formula	symmetry	functional	heat capacity at constant volume (50 K) [J/(mol K)]	heat capacity at constant volume (100 K) [J/(mol K)]	heat capacity at constant volume (200 K) [J/(mol K)]	heat capacity at constant volume (298 K) [J/(mol K)]	heat capacity at constant volume (600 K) [J/(mol K)]	heat capacity at constant volume (1000 K) [J/(mol K)]
orthorhombic AlPrPt	Pnma, orthorhombic	r2SCAN	30.3	52.5	67.2	71.1	73.8	74.4